DFT results

Nb3Mo2Ru [Cmmm, No. 65] by r²SCAN => bulk modulus 234 GPa
Au8Sn [Immm, No. 71] by r²SCAN => bulk modulus 137 GPa